According to r2SCAN meta-GGA, trigonal Ti3InCN (P-3m1) has a PDOS(EF) of titanium 3d orbitals per eV per atom of Ti of 0.74, a PDOS(EF) of indium 5s orbitals per eV per atom of In of 0.015, a PDOS(EF) of indium 5p orbitals per eV per atom of In of 0.12, a PDOS(EF) of carbon 2p orbitals per eV per atom of C of 0.029 and a PDOS(EF) of nitrogen 2p orbitals per eV per atom of N of 0.082.

At the r2SCAN meta-GGA level, orthorhombic TiNbB2 (Amm2) shows a PDOS(EF) of titanium 3d orbitals per eV per atom of Ti of 0.75, a PDOS(EF) of niobium 4d orbitals per eV per atom of Nb of 0.63 and a PDOS(EF) of boron 2p orbitals per eV per atom of B of 0.075.

At the r2SCAN meta-GGA level, rhombohedral Ca2LaAg2Sn2 (R-3m) shows a PDOS(EF) of calcium 3d orbitals per eV per atom of Ca of 0.42, a PDOS(EF) of lanthanum 5d orbitals per eV per atom of La of 0.93, a PDOS(EF) of lanthanum 4f orbitals per eV per atom of La of 0.051, a PDOS(EF) of silver 4d orbitals per eV per atom of Ag of 0.036, a PDOS(EF) of tin 5s orbitals per eV per atom of Sn of 0.007 and a PDOS(EF) of tin 5p orbitals per eV per atom of Sn of 0.11.

According to r2SCAN meta-GGA, tetragonal Y3Rh2Cu (P4/mmm) has a PDOS(EF) of yttrium 4d orbitals per eV per atom of Y of 0.58, a PDOS(EF) of rhodium 4d orbitals per eV per atom of Rh of 0.46 and a PDOS(EF) of copper 3d orbitals per eV per atom of Cu of 0.13.

According to r2SCAN meta-GGA, hexagonal WB4 (tungsten tetraboride) (P63/mmc) has a PDOS(EF) of tungsten 5d orbitals per eV per atom of W of 0.19 and a PDOS(EF) of boron 2p orbitals per eV per atom of B of 0.060.

According to r2SCAN meta-GGA, orthorhombic Pd5Ga2Al (Pbam) has a PDOS(EF) of palladium 4d orbitals per eV per atom of Pd of 0.28, a PDOS(EF) of gallium 4s orbitals per eV per atom of Ga of 0.031, a PDOS(EF) of gallium 4p orbitals per eV per atom of Ga of 0.45 and a PDOS(EF) of aluminum 3p orbitals per eV per atom of Al of 0.21.

At the r2SCAN meta-GGA level, orthorhombic Ba3Ga5 (Cmcm) shows a PDOS(EF) of barium 5d orbitals per eV per atom of Ba of 0.45, a PDOS(EF) of gallium 4s orbitals per eV per atom of Ga of 0.023 and a PDOS(EF) of gallium 4p orbitals per eV per atom of Ga of 0.38.

According to r2SCAN meta-GGA, orthorhombic YScPd (Pnma) has a PDOS(EF) of yttrium 4d orbitals per eV per atom of Y of 1.18, a PDOS(EF) of scandium 3d orbitals per eV per atom of Sc of 1.18 and a PDOS(EF) of palladium 4d orbitals per eV per atom of Pd of 0.13.

At the r2SCAN meta-GGA level, hexagonal Ir2ZrSn (P63/mmc) shows a PDOS(EF) of zirconium 4d orbitals per eV per atom of Zr of 0.60, a PDOS(EF) of iridium 5d orbitals per eV per atom of Ir of 0.60, a PDOS(EF) of tin 5s orbitals per eV per atom of Sn of 0.023 and a PDOS(EF) of tin 5p orbitals per eV per atom of Sn of 0.41.

At the r2SCAN meta-GGA level, rhombohedral Mg4Ni3Rh (R-3m) shows a PDOS(EF) of nickel 3d orbitals per eV per atom of Ni of 0.15 and a PDOS(EF) of rhodium 4d orbitals per eV per atom of Rh of 0.15.

At the r2SCAN meta-GGA level, cubic MnRhIrAl (F-43m) shows a PDOS(EF) of manganese 3d orbitals per eV per atom of Mn of 0.34, a PDOS(EF) of rhodium 4d orbitals per eV per atom of Rh of 0.60, a PDOS(EF) of iridium 5d orbitals per eV per atom of Ir of 0.60 and a PDOS(EF) of aluminum 3p orbitals per eV per atom of Al of 0.12.

According to r2SCAN meta-GGA, tetragonal WPd5Cu4 (P4/mmm) has a PDOS(EF) of tungsten 5d orbitals per eV per atom of W of 0.99, a PDOS(EF) of palladium 4d orbitals per eV per atom of Pd of 0.41 and a PDOS(EF) of copper 3d orbitals per eV per atom of Cu of 0.21.

At the r2SCAN meta-GGA level, orthorhombic Ti3AlB4 (Pmmm) shows a PDOS(EF) of titanium 3d orbitals per eV per atom of Ti of 0.71, a PDOS(EF) of aluminum 3p orbitals per eV per atom of Al of 0.087 and a PDOS(EF) of boron 2p orbitals per eV per atom of B of 0.077.

According to r2SCAN meta-GGA, monoclinic Sc4SiSb (C2/c) has a PDOS(EF) of scandium 3d orbitals per eV per atom of Sc of 0.95, a PDOS(EF) of silicon 3p orbitals per eV per atom of Si of 0.11, a PDOS(EF) of antimony 5s orbitals per eV per atom of Sb of 0.010 and a PDOS(EF) of antimony 5p orbitals per eV per atom of Sb of 0.095.

According to r2SCAN meta-GGA, tetragonal VRh4Pt4 (I4/mmm) has a PDOS(EF) of vanadium 3d orbitals per eV per atom of V of 0.37, a PDOS(EF) of rhodium 4d orbitals per eV per atom of Rh of 0.94 and a PDOS(EF) of platinum 5d orbitals per eV per atom of Pt of 0.52.

According to r2SCAN meta-GGA, orthorhombic Mg2ZnIn2 (Amm2) has a PDOS(EF) of zinc 3d orbitals per eV per atom of Zn of 0.008, a PDOS(EF) of indium 5s orbitals per eV per atom of In of 0.093 and a PDOS(EF) of indium 5p orbitals per eV per atom of In of 0.46.